DFT results

CrNb3S6 (P6_322, #182) by r2SCAN+rVV10 → cell volume (20 atoms) 348.6 Å³
FeNi2S3 (Imm2, #44) by r2SCAN → cell volume (12 atoms) 199.3 Å³, volume per atom 16.61 Å³
NaCo2As3O10 (P-1) by r2SCAN+U → cell volume (Z = 2) 399.4 Å³
Na3As-type Rb3Sb by PBEsol → cell volume (Z = 2) 380.5 Å³
CaF2 (Fm-3m, #225) by AM05 → cell volume (Z = 4) 161.6 Å³
Co6TaTi5 (Cmmm, #65) by MACE-MPA-0 (machine-learned potential) → cell volume (Z = 2) 322.9 Å³
Al7InN8 (P3m1, #156) by r2SCAN → cell volume (16 atoms) 176.1 Å³
BaO6SbSrY (I-4, #82) by PET-OMAD-S (machine-learned potential) → cell volume 288.6 Å³, number of atoms in the cell 20
CdMgSe2 (P3m1, #156) by LDA → cell volume 107.1 Å³, number of formula units Z 1
LiPSr (P6_3/mmc, #194) by r2SCAN+rVV10 → cell volume 132.0 Å³, number of formula units Z 2, volume per atom 22.00 Å³
Be7SnTe32Zn24 (P-43m, #215) by HSEsol → cell volume 1724 Å³, number of atoms in the cell 64, volume per atom 26.94 Å³
Mg3V2Se8 (R-3m) by PET-OMAD-S (machine-learned potential) → cell volume (hexagonal axes, 39 atoms) 961.8 Å³
PtTeI (P42/mmc) by r2SCAN+rVV10 → cell volume (12 atoms) 353.2 Å³, volume per atom 29.43 Å³
CsTaWN4 (P31m) by r2SCAN+rVV10 → cell volume 279.2 Å³, number of atoms in the cell 14
GaSbSn (P6_3mc, #186) by r2SCAN+rVV10 → cell volume 367.7 Å³, number of atoms in the cell 12
BeCd3Se4 (P-43m, #215) by r2SCAN+rVV10 → cell volume 200.7 Å³, number of atoms in the cell 8, volume per atom 25.09 Å³
A15 V3Sb (Pm-3n) by r2SCAN → cell volume 118.0 Å³, number of atoms in the cell 8, volume per atom 14.75 Å³
CN3TaTi3 (P4/mmm, #123) by SevenNet-l3i5 (machine-learned potential) → cell volume 80.58 Å³, number of atoms in the cell 8
CsRb2Au3Bi2 (R-3m) by r2SCAN+rVV10 → cell volume (hexagonal axes) 814.1 Å³, number of formula units Z 3
La2MgO4 (I4/mmm, #139) by MACE-MPA-0 (machine-learned potential) → cell volume (14 atoms) 192.8 Å³
CdS2Zn (Cm, #8) by PET-OMat-S (machine-learned potential) → cell volume (24 atoms) 551.9 Å³
AuCu3-type LuPt3 by PBEsol → cell volume (Z = 1) 65.16 Å³, volume per atom 16.29 Å³
FePd2Ni4 (C2/m) by EAM (force field) → cell volume 171.7 Å³, number of formula units Z 2, volume per atom 12.27 Å³
Cs3S2Se (P-62m, #189) by r2SCAN → cell volume (Z = 2) 503.3 Å³